Computed values

r2SCAN, harmonic run on MgTi4N5 in C2/m finished: ratio of the lowest phonon gap's upper edge to its lower (1 if there is no gap) by r2SCAN = 1.08, zero-point energy by r2SCAN = 75.2 meV per atom, vibrational entropy at 298 K by r2SCAN = 143 J/(mol K)
DFT-r2SCAN run on Sr2NiIr3Sb4 in P-4m2 finished: energy above hull = 40 meV/atom, cohesive energy = 4.55 eV/atom, states at Fermi level = 0.53 per eV per atom, unenhanced Sommerfeld coefficient = 12.6 mJ/(mol K²), density = 9.79 g/cm³, formation energy with spin-orbit coupling = -0.557 eV/atom
PBEsol+DMFT run on Cr9CoIr2 in Immm finished: electronic heat capacity coefficient γ = 55.62 mJ/(mol K²)
r2SCAN+U run on CeCr(BO3)2 in R-3 finished: isochoric heat capacity (50 K) = 23 J/(mol K), isochoric heat capacity (100 K) = 62 J/(mol K), isochoric heat capacity (200 K) = 121 J/(mol K), isochoric heat capacity (298 K) = 158 J/(mol K), isochoric heat capacity (600 K) = 211 J/(mol K), isochoric heat capacity (1000 K) = 233 J/(mol K)
DFT-r2SCAN run on Cu2PtSn in Pmmn finished: energy above hull = 117 meV/atom, cohesive energy = 4.37 eV/atom, states at Fermi level = 0.36 per eV per atom, unenhanced Sommerfeld coefficient = 3.44 mJ/(mol K²), density = 12.34 g/cm³, formation energy with spin-orbit coupling = -0.167 eV/atom
DFT-r2SCAN run on Li15Si4 in I-43d finished: energy above hull = 1 meV/atom, cohesive energy = 2.48 eV/atom, states at Fermi level = 0.33 per eV per atom, unenhanced Sommerfeld coefficient = 14.8 mJ/(mol K²), density = 1.20 g/cm³ [experiment: density 1.179 g/cm³]
DFT-r2SCAN run on Sr2Ir3AgGe4 in P-4m2 finished: energy above hull = 113 meV/atom, cohesive energy = 4.86 eV/atom, states at Fermi level = 0.57 per eV per atom, unenhanced Sommerfeld coefficient = 13.5 mJ/(mol K²), density = 9.83 g/cm³, formation energy with spin-orbit coupling = -0.515 eV/atom
DFT-r2SCAN run on Ti4SnPN2 in P-6m2 finished: energy above hull = 86 meV/atom, cohesive energy = 5.74 eV/atom, states at Fermi level = 0.53 per eV per atom, unenhanced Sommerfeld coefficient = 9.92 mJ/(mol K²), density = 5.78 g/cm³, formation energy with spin-orbit coupling = -1.367 eV/atom
DFT-r2SCAN run on calcium copper selenite (CaCu(SeO3)2) in C2/c finished: isochoric heat capacity (50 K) = 39 J/(mol K), isochoric heat capacity (100 K) = 94 J/(mol K), isochoric heat capacity (200 K) = 157 J/(mol K), isochoric heat capacity (298 K) = 192 J/(mol K), isochoric heat capacity (600 K) = 230 J/(mol K), isochoric heat capacity (1000 K) = 242 J/(mol K)
DFT-r2SCAN run on LaScPd2Si2 in P-3m1 finished: energy above hull = 0.0 meV/atom, cohesive energy = 5.26 eV/atom, states at Fermi level = 0.37 per eV per atom, unenhanced Sommerfeld coefficient = 5.16 mJ/(mol K²), density = 6.48 g/cm³
DFT-r2SCAN run on TiVMn2 in P4/mmm finished: energy above hull = 23 meV/atom, cohesive energy = 4.11 eV/atom, states at Fermi level = 0.79 per eV per atom, unenhanced Sommerfeld coefficient = 7.44 mJ/(mol K²), density = 6.53 g/cm³
DFT-r2SCAN run on Zn2AlCr3S8 in R-3m finished: isochoric heat capacity (50 K) = 43 J/(mol K), isochoric heat capacity (100 K) = 141 J/(mol K), isochoric heat capacity (200 K) = 262 J/(mol K), isochoric heat capacity (298 K) = 305 J/(mol K), isochoric heat capacity (600 K) = 337 J/(mol K), isochoric heat capacity (1000 K) = 344 J/(mol K)